First-principles data

tetragonal Sr5O10As2 (P42_12); HSE06; unit cell volume: 576.0 Å³; number of atoms in the cell: 34
cubic Ag2LiSi (Fm-3m); HSE12s+SOC; cell volume: 246.5 Å³; number of atoms in the cell: 16; volume per atom: 15.41 Å³
monoclinic Cu2Sc2S2TeSe (Cm); PBEsol; unit-cell volume: 319.7 Å³; number of formula units Z: 2
monoclinic Si3GeCSn (Cm); rev-vdW-DF2; unit cell volume (24 atoms): 466.8 Å³
Ga31AlO48 (R3); B3LYP; unit cell volume (hexagonal axes): 2364 Å³; number of formula units Z: 3
Rb3SiTe4 (Cmcm); r2SCAN+rVV10; unit cell volume: 1355 Å³; number of atoms in the cell: 32
Ga4AlAs5 (I-4); PBEsol; unit cell volume: 455.2 Å³; number of formula units Z: 2
tetragonal NiLaSi3 (I4mm); r2SCAN; unit cell volume (10 atoms): 169.5 Å³
cubic Laves phase LuAl2 (Fd-3m); r2SCAN+rVV10; volume of the unit cell (24 atoms): 453.8 Å³
Hf2PtSi2 (C2/m); SOGGA11; unit cell volume (20 atoms): 347.3 Å³; volume per atom: 17.36 Å³
wurtzite MgO; r2SCAN; conventional cell volume: 47.14 Å³; number of atoms in the cell: 4
tetragonal Bi3Be4Cs (P4/mmm); PBEsol; unit cell volume: 193.5 Å³; number of formula units Z: 1; volume per atom: 24.19 Å³
trigonal Bi4PbTe7 (P-3m1); optB86b-vdW; volume of the unit cell: 415.3 Å³; number of atoms in the cell: 12
rhombohedral Fe3CoAgCa3O12 (R3); r2SCAN; conventional cell volume (hexagonal axes, Z = 3): 619.2 Å³
triclinic SBrF6B (P-1); r2SCAN+D4; cell volume: 295.0 Å³; number of formula units Z: 2; volume per atom: 16.39 Å³
AgScSe2 (R-3m); r2SCAN; cell volume (hexagonal axes): 264.2 Å³; number of atoms in the cell: 12
tetragonal Al2Ga5Sb7 (I-4m2); PBEsol; cell volume: 805.8 Å³; number of formula units Z: 2; volume per atom: 28.78 Å³
trigonal ZnBaO2 (P3_121); MACE-MPA-0+D3(BJ) (machine-learned potential); volume of the conventional unit cell: 206.8 Å³; number of formula units Z: 3
rhombohedral Sc4Pb3O9 (R-3); PBEsol; unit cell volume (hexagonal axes): 655.1 Å³; number of formula units Z: 3
rhombohedral CrSc3O6 (R-3); BEEF-vdW; cell volume (hexagonal axes): 700.8 Å³; number of atoms in the cell: 60
monoclinic Sn3CGe2 (Cm); PBEsol; unit cell volume: 573.0 Å³; number of atoms in the cell: 24
rhombohedral Al3In4P6As (R3m); HSE12; cell volume V (hexagonal axes): 992.4 Å³; number of formula units Z: 3; volume per atom: 23.63 Å³
hexagonal IrPd3 (P6_3/mmc); PET-OMat-S (machine-learned potential); unit cell volume: 120.7 Å³; number of atoms in the cell: 8; volume per atom: 15.08 Å³
orthorhombic Ni6AcLa2B6C3 (Immm); r2SCAN; unit cell volume (Z = 2): 427.0 Å³; volume per atom: 11.86 Å³
rhombohedral Mo2BaK2O8 (R-3m); r2SCAN; cell volume (hexagonal axes): 667.5 Å³; number of atoms in the cell: 39
orthorhombic Mn2Gd2O7 (Ima2); r2SCAN; volume of the unit cell: 499.8 Å³; number of formula units Z: 4
PtNi (R-3m); HISS; cell volume (hexagonal axes, 6 atoms): 81.24 Å³
triclinic V15LaF48 (P-1); r2SCAN+U; volume of the unit cell: 824.3 Å³; number of formula units Z: 1; volume per atom: 12.88 Å³
Zr4SnPN2 (P-6m2); HISS; cell volume V (Z = 1): 128.0 Å³
orthorhombic CdZn4Mg6Si (Cmmm); PBEsol; unit cell volume (Z = 2): 430.4 Å³
orthorhombic AuPdCs2O4 (Amm2); r2SCAN+D3(BJ); cell volume: 379.5 Å³; number of atoms in the cell: 16
tetragonal AgLaAsF (P4/nmm); HSE06; cell volume: 153.1 Å³; number of atoms in the cell: 8